First-principles data

Formula & Space group & Case & Method & Remark & Result \\
\hline
trigonal Fe$_2$NaRbI$_8$ & #147 & - & r²SCAN+U+rVV10 & - & effective mass of electrons in the (001) plane 9.8 m_e; electron effective mass along [001] 35 m_e \\
tetragonal HgMgSi$_2$As$_4$ & #82 & - & DFT (r2SCAN) & signs depend on the cell's orientation & r$_{63}$^ion -0.59 pm/V; r$_{41}$^ion -0.06 pm/V; r$_{51}$^ion 0.00 pm/V; r$_{13}$^ion -0.10 pm/V \\
orthorhombic AgLaSrS$_3$ & #62 & - & hybrid DFT (HSE06) & - & computed energy gap 2.70 eV \\
tetragonal Ag$_2$Sc & #139 & - & DFT-PBE & - & ΔH$_f$ -0.32 eV atom⁻¹ \\
tetragonal Al$_2$SbAs & #115 & holes & PBEsol on HSE06 bands + spin-orbit coupling & - & phonon cutoff energy 46 meV \\
rhombohedral Rh$_8$ScCa$_3$ & #160 & - & DFT (r2SCAN) & - & N(E$_F$) 0.92 per eV per atom \\
orthorhombic Ag$_2$CaSiSe$_4$ & #23 & - & DFT (r2SCAN) & - & powder d$_{eff}$ 3.53 pm/V; max. d$_{SHG}$ (all polarizations parallel) 4.82 pm/V; Miller's delta 0.016 pm/V \\
orthorhombic BiSrO$_2$Br & #63 & - & DFT (r2SCAN) & - & most intense Raman peak 540 cm-1; area percentage of the strongest Raman peak 25; scattering efficiency of the strongest Raman-active phonon 210 ×10⁻⁹ per cm per sr; Raman efficiency summed over all modes 850 ×10⁻⁹ per cm per sr; average electronic dielectric constant 4.09 \\